Simulation summary

Compound, Symmetry, System, Functional, Lattice strain perpendicular to the (110) planes [%]
SrTiSb, I4/mmm, +0.5% (110) biaxial strain, r2SCAN meta-GGA, -0.180
indium monobismuthide (InBi), P4/nmm, +1.6% (110) biaxial strain, r2SCAN meta-GGA, -1.358